With r²SCAN, we obtain for UOs3B2 [P6/mmm] a colour CIELAB (L*) of 78, a colour CIELAB (a*) of -1, a colour CIELAB (b*) of 4 and a colour CIELAB (C*) of 4.
Calculations on Ca2Ir2B [Immm] with r²SCAN yield a colour CIELAB (L*) of 72, a colour CIELAB (a*) of -2, a colour CIELAB (b*) of -3 and a colour CIELAB (C*) of 4.
Calculations on VRuIr2 [P4/mmm] with r²SCAN yield a colour CIELAB (L*) of 86, a colour CIELAB (a*) of -1, a colour CIELAB (b*) of -3 and a colour CIELAB (C*) of 3.
Calculations on Pd4Ga [Fdd2] with r²SCAN yield a colour CIELAB (L*) of 82, a colour CIELAB (a*) of 0.00, a colour CIELAB (b*) of 2 and a colour CIELAB (C*) of 2.
With r²SCAN, we obtain for Au2ZrGa [I4/mmm] a colour CIELAB (L*) of 81, a colour CIELAB (a*) of 0.00, a colour CIELAB (b*) of 4 and a colour CIELAB (C*) of 4.
Calculations on Co2TaAl [Fm-3m] with r²SCAN yield a colour CIELAB (L*) of 76, a colour CIELAB (a*) of -5, a colour CIELAB (b*) of -3 and a colour CIELAB (C*) of 6.
With r²SCAN, we obtain for SrCa2Pd3Pt6 [R-3m] a colour CIELAB (L*) of 84, a colour CIELAB (a*) of -2, a colour CIELAB (b*) of 7 and a colour CIELAB (C*) of 7.
Calculations on La5AgSn2 [I4/mmm] with r²SCAN yield a colour CIELAB (L*) of 81, a colour CIELAB (a*) of -2, a colour CIELAB (b*) of 10 and a colour CIELAB (C*) of 10.